Calculated properties

formula	space group	functional	remark	result
ilmenite SnCdO3	R-3, No. 148	PBEsol	-	cell volume V (hexagonal axes, 30 atoms) 391.8 Å³
ScAlSi	I41md	r²SCAN+SOC	-	cell volume V 220.4 Å³; number of formula units Z 4; volume per atom 18.37 Å³
tetragonal SnZnO2	I4mm, No. 107	MACE-MPA-0 (machine-learned potential)	-	cell volume V (8 atoms) 131.3 Å³; volume per atom 16.41 Å³
tetragonal B7N6P	I-4m2, No. 119	PET-OMAD-S (machine-learned potential)	-	cell volume V 182.6 Å³; number of atoms in the cell 28
MoOBr2	C2/m	rev-vdW-DF2	-	cell volume V 344.5 Å³; number of atoms in the cell 16
Ge3C	P3m1	GFN1-xTB (tight binding)	-	cell volume V 74.22 Å³; number of atoms in the cell 4; volume per atom 18.56 Å³
orthorhombic HfNiS2	Pnma, No. 62	r2SCAN	-	cell volume V 268.6 Å³; number of atoms in the cell 16; volume per atom 16.79 Å³
orthorhombic Ti5Zr3N4	Amm2, No. 38	PET-OMat-S (machine-learned potential)	-	cell volume V 332.7 Å³; number of atoms in the cell 24
CaRh2O4	Pnma	r2SCAN	-	cell volume V 303.2 Å³; number of atoms in the cell 28
Zr2AlC MAX phase	P63/mmc	r2SCAN	-	cell volume V 139.2 Å³; number of atoms in the cell 8; volume per atom 17.40 Å³
rhombohedral Ag3Cs3Sb2	R-3m, No. 166	PET-OMat-S (machine-learned potential)	-	cell volume V (hexagonal axes) 944.6 Å³; number of formula units Z 3
hexagonal GaAlZr6P	P-6, No. 174	MACE-MPA-0 (machine-learned potential)	-	cell volume V 178.2 Å³; number of formula units Z 1; volume per atom 19.80 Å³
orthorhombic Ni2Co3Mo3	Pmm2, No. 25	r2SCAN	doubtful	cell volume V (Z = 1) 101.0 Å³
rhombohedral Ag4CaP2	R-3m, No. 166	PBEsol	-	cell volume V (hexagonal axes) 378.8 Å³; number of atoms in the cell 21
orthorhombic GaIr2Ca2	Immm, No. 71	r2SCAN	-	cell volume V (10 atoms) 204.6 Å³; volume per atom 20.46 Å³
monoclinic Ni2Sb3Te	Pm, No. 6	r2SCAN	-	cell volume V 129.5 Å³; number of formula units Z 1; volume per atom 21.58 Å³
cubic Al4NbLu	F-43m, No. 216	MACE-MPA-0 (machine-learned potential)	-	cell volume V (Z = 4) 419.2 Å³
monoclinic AlSc4YN6	Cm, No. 8	SevenNet-0+D3(BJ) (machine-learned potential)	-	cell volume V (24 atoms) 272.0 Å³
trigonal Ga3PSb2	P3m1, No. 156	mBEEF	doubtful: the cell may not be fully relaxed	cell volume V (Z = 1) 155.0 Å³; volume per atom 25.83 Å³
trigonal PdAs2O6	P-31m, No. 162	MACE-MPA-0 (machine-learned potential)	-	cell volume V 99.80 Å³; number of formula units Z 1
orthorhombic Ga4Ni2LuEr	Amm2, No. 38	r2SCAN	-	cell volume V 263.7 Å³; number of formula units Z 2
CoPdNi	I4mm	EAM (force field)	-	cell volume V 74.83 Å³; number of formula units Z 2
orthorhombic InAl2Ir3Ru3Zr3	Imm2, No. 44	PBEsol	-	cell volume V (Z = 2) 376.9 Å³
hexagonal MoV5N6	P-6m2, No. 187	PET-OMat-S (machine-learned potential)	-	cell volume V (Z = 1) 106.6 Å³
orthorhombic Li2SiO3	Cmc21, No. 36	MACE-MPA-0 (machine-learned potential)	-	cell volume V (24 atoms) 245.8 Å³
tetragonal Hg2Cd3Se5	I-4m2, No. 119	LDA	-	cell volume V 555.7 Å³; number of formula units Z 2
monoclinic AlTlRbCsS4	C2, No. 5	r2SCAN	-	cell volume V (16 atoms) 519.0 Å³
CoAgCu3	R3m	r2SCAN	-	cell volume V (hexagonal axes) 190.2 Å³; number of atoms in the cell 15
ZrTa5	P2/m	SevenNet-l3i5 (machine-learned potential)	-	cell volume V (6 atoms) 113.9 Å³
tetragonal NbSrNO2	I4cm, No. 108	MACE-MPA-0+D3(BJ) (machine-learned potential)	-	cell volume V (Z = 4) 268.2 Å³
trigonal ULi4K2O6	P-3m1, No. 164	MACE-MPA-0 (machine-learned potential)	-	cell volume V 185.4 Å³; number of atoms in the cell 13; volume per atom 14.26 Å³
RhNpRuO6	P-31c	r²SCAN+U	-	cell volume V (Z = 2) 205.6 Å³